Calculated properties

We ran r2SCAN on AgMg2WO6 in P1 and found that its average phonon frequency is 354 cm-1, its Debye temperature θD from the average phonon frequency is 680 K, its largest gap in the vibrational density of states (VDOS) is 63 cm-1, its zero-point energy (ZPE) is 65.9 meV atom⁻¹ and its heat capacity per unit mass at constant volume and 298 K is 0.439 J g⁻¹ K⁻¹.

When ZnZrF6 in R-3 is calculated with r2SCAN, the Zn-projected mean phonon frequency is 192 cm-1, the Zr-projected mean phonon frequency is 242 cm-1 and the F-projected mean phonon frequency is 279 cm-1.

When RbAgTe in P63/mmc is calculated with r²SCAN+rVV10, the Rb-projected mean phonon frequency is 74 cm-1, the Ag-projected mean phonon frequency is 82 cm-1 and the Te-projected mean phonon frequency is 94 cm-1.

When Zn2Ca2P3 in No. 12 is calculated with r2SCAN, the Ca-projected mean phonon frequency is 176 cm-1, the Zn-projected mean phonon frequency is 138 cm-1 and the P-projected mean phonon frequency is 254 cm-1.

When ZrMnBa2O6 in No. 225 is calculated with r²SCAN+U, the Ba-projected mean phonon frequency is 120 cm-1, the Mn-projected mean phonon frequency is 322 cm-1, the Zr-projected mean phonon frequency is 225 cm-1 and the O-projected mean phonon frequency is 394 cm-1.

We ran r2SCAN on AuNi3YB in No. 191 and found that its Y-projected mean phonon frequency is 135 cm-1, its Ni-projected mean phonon frequency is 197 cm-1, its Au-projected mean phonon frequency is 106 cm-1 and its B-projected mean phonon frequency is 538 cm-1.

When CaFeO2 in P-421m is calculated with r²SCAN+U, the Ca-projected mean phonon frequency is 219 cm-1, the Fe-projected mean phonon frequency is 215 cm-1 and the O-projected mean phonon frequency is 376 cm-1.

When Ca4Nb2O9 in P21/c is calculated with r2SCAN, the Ca-projected mean phonon frequency is 220 cm-1, the Nb-projected mean phonon frequency is 249 cm-1 and the O-projected mean phonon frequency is 407 cm-1.

We ran r2SCAN on Cs3SiF7 in No. 127 and found that its Cs-projected mean phonon frequency is 62 cm-1, its Si-projected mean phonon frequency is 559 cm-1 and its F-projected mean phonon frequency is 305 cm-1.

We ran r2SCAN on ZrCuBiS4 in No. 74 and found that its Bi-projected mean phonon frequency is 81 cm-1, its Cu-projected mean phonon frequency is 100 cm-1, its Zr-projected mean phonon frequency is 146 cm-1 and its S-projected mean phonon frequency is 232 cm-1.

We ran r2SCAN on CaSrBaSeO6 in No. 216 and found that its Ba-projected mean phonon frequency is 117 cm-1, its Sr-projected mean phonon frequency is 99 cm-1, its Ca-projected mean phonon frequency is 271 cm-1, its Se-projected mean phonon frequency is 329 cm-1 and its O-projected mean phonon frequency is 415 cm-1.

We ran r2SCAN on CuBe2GaS4 in I-42m and found that its Cu-projected mean phonon frequency is 134 cm-1, its Be-projected mean phonon frequency is 465 cm-1, its Ga-projected mean phonon frequency is 191 cm-1 and its S-projected mean phonon frequency is 293 cm-1.

When CsIO3 in No. 31 is calculated with r2SCAN, the Cs-projected mean phonon frequency is 62 cm-1, the I-projected mean phonon frequency is 188 cm-1 and the O-projected mean phonon frequency is 372 cm-1.

We ran r²SCAN+U on Cr2P4O13 in No. 14 and found that its Cr-projected mean phonon frequency is 321 cm-1, its P-projected mean phonon frequency is 649 cm-1 and its O-projected mean phonon frequency is 542 cm-1.

We ran r2SCAN on Sn2MgO5 in No. 63 and found that its Mg-projected mean phonon frequency is 317 cm-1, its Sn-projected mean phonon frequency is 213 cm-1 and its O-projected mean phonon frequency is 453 cm-1.

We ran r2SCAN on Sr3BaF8 in No. 221 and found that its Ba-projected mean phonon frequency is 119 cm-1, its Sr-projected mean phonon frequency is 143 cm-1 and its F-projected mean phonon frequency is 241 cm-1.

When Sn2Ni2BaO7 in No. 139 is calculated with r²SCAN+U, the Ba-projected mean phonon frequency is 103 cm-1, the Ni-projected mean phonon frequency is 225 cm-1, the Sn-projected mean phonon frequency is 219 cm-1 and the O-projected mean phonon frequency is 411 cm-1.

When UMoO5 in Pcca is calculated with r²SCAN+U, the U-projected mean phonon frequency is 147 cm-1, the Mo-projected mean phonon frequency is 271 cm-1 and the O-projected mean phonon frequency is 396 cm-1.

We ran r2SCAN on Ga2Zn2O5 in No. 160 and found that its Zn-projected mean phonon frequency is 194 cm-1, its Ga-projected mean phonon frequency is 226 cm-1 and its O-projected mean phonon frequency is 467 cm-1.

We ran r²SCAN+U on Fe2Mo3O12 in Pbcn and found that its Fe-projected mean phonon frequency is 239 cm-1, its Mo-projected mean phonon frequency is 304 cm-1 and its O-projected mean phonon frequency is 429 cm-1.

When MgCs2H4 in No. 139 is calculated with r2SCAN, the Cs-projected mean phonon frequency is 64 cm-1, the Mg-projected mean phonon frequency is 214 cm-1 and the H-projected mean phonon frequency is 770 cm-1.

When NiCo5O12 in P-1 is calculated with r²SCAN+U+rVV10, the Ni-projected mean phonon frequency is 373 cm-1, the Co-projected mean phonon frequency is 350 cm-1 and the O-projected mean phonon frequency is 513 cm-1.

We ran r²SCAN+rVV10 on Ga2MgSe4 in No. 166 and found that its Mg-projected mean phonon frequency is 243 cm-1, its Ga-projected mean phonon frequency is 173 cm-1 and its Se-projected mean phonon frequency is 147 cm-1.

When PrBi2O4Cl in P4/mmm is calculated with r2SCAN, the Pr-projected mean phonon frequency is 145 cm-1, the Bi-projected mean phonon frequency is 110 cm-1, the O-projected mean phonon frequency is 380 cm-1 and the Cl-projected mean phonon frequency is 107 cm-1.

We ran r²SCAN+U on CsVF4 in P2/c and found that its Cs-projected mean phonon frequency is 64 cm-1, its V-projected mean phonon frequency is 322 cm-1 and its F-projected mean phonon frequency is 278 cm-1.

When AlInN2 in No. 33 is calculated with r2SCAN, the In-projected mean phonon frequency is 164 cm-1, the Al-projected mean phonon frequency is 425 cm-1 and the N-projected mean phonon frequency is 566 cm-1.

When monazite-type YPO4 is calculated with r2SCAN, the Y-projected mean phonon frequency is 174 cm-1, the P-projected mean phonon frequency is 652 cm-1 and the O-projected mean phonon frequency is 517 cm-1.

When MnZnTe2 in No. 160 is calculated with r²SCAN+rVV10, the Zn-projected mean phonon frequency is 135 cm-1, the Mn-projected mean phonon frequency is 161 cm-1 and the Te-projected mean phonon frequency is 107 cm-1.

We ran r²SCAN+U on TiMnO4 in No. 14 and found that its Mn-projected mean phonon frequency is 324 cm-1, its Ti-projected mean phonon frequency is 277 cm-1 and its O-projected mean phonon frequency is 466 cm-1.

When telluronevskite (Bi3TeSe2) is calculated with r²SCAN+rVV10, the average phonon frequency is 90 cm-1, the Debye temperature θD from the average phonon frequency is 173 K, the largest gap in the vibrational density of states (VDOS) is 0 cm-1, the zero-point energy (ZPE) is 16.7 meV atom⁻¹ and the heat capacity per unit mass at constant volume and 298 K is 0.161 J g⁻¹ K⁻¹.

We ran r2SCAN on TaO2 in I41/a and found that its Ta-projected mean phonon frequency is 176 cm-1 and its O-projected mean phonon frequency is 450 cm-1.

When ZnSr2PN in No. 11 is calculated with r2SCAN, the Sr-projected mean phonon frequency is 126 cm-1, the Zn-projected mean phonon frequency is 169 cm-1, the P-projected mean phonon frequency is 222 cm-1 and the N-projected mean phonon frequency is 389 cm-1.